DFT results

Sb3 Se2 (#166) | PBEsol | minimum optical phonon frequency ω_min at the Γ point (imaginary modes negative): 43.86 cm-1
Mg2RuSi (P63/mmc) | r2SCAN | average volume per atom: 16.8 Å³/atom
Al1 Cs1 S4 Th1 (#11) | r²SCAN+rVV10 shifted to the HSE06 gap | long-wavelength limit of the optical refractive index n∞: 2.21 | ion-clamped dielectric constant: 4.90 | refractive index at 589 nm: 2.31 | optical anisotropy Δn in the long-wavelength limit: 0.077 | 589 nm birefringence: 0.099 | Abbe number: 16
C2/c CaAl4O7(100)/F-43m ZnSe(100) heterostructure | r²SCAN+rVV10 with HSE06 band edges | valence band step from ZnSe to CaAl4O7: -1.99 eV | conduction band step from ZnSe to CaAl4O7: 1.54 eV
B4 Ce1 Cl1 H2 O8 (#9) | r²SCAN+U and HSE06 | ion-clamped dielectric constant: 2.83 | ε_ion: 4.31 | refraction index: 1.68 | Δn: 0.039 | normal-incidence reflectivity from ε∞: 0.065 | clamped-ion polarisability: 15.6 Å³ per formula unit
Al4 Ga1 Ir3 La2 (#115) | r2SCAN | bulk modulus B: 122 GPa
C3 Si2 Ti1 (#156) | evGW0@r²SCAN | calculated lowest direct bandgap: 2.001 eV
BiMo2S2 (P21/m) | r2SCAN | enthalpy of formation: -0.51 eV/atom
RuO2 (P42/mnm) | MS2 | enthalpy of formation: -1.16 eV/atom [experiment: formation enthalpy = -304.6 kJ/mol, or -1.0523 eV/atom (298 K)]
La3S4 (I-43d) | r2SCAN | isotropic shear modulus: 26.3 GPa | E (polycrystalline average): 70.9 GPa | polycrystalline Poisson's ratio ν: 0.350 | elastic stiffness constant C12: 63.3 GPa | elastic stiffness constant C13: 63.3 GPa | elastic stiffness constant C44: 28.3 GPa
MoBr2Cl (Pmmn) | r²SCAN+U+rVV10 | hole effective mass along the a axis: 3.2 mₑ | hole effective mass along b: 4.2 mₑ | hole eff. mass (c direction): 7.0 mₑ
PbFCl-type NdSeF | HSE06 | intrinsic a-axis thermopower at 900 K: -151 uV/K | thermopower S (undoped, c direction, 900 K): -883 uV/K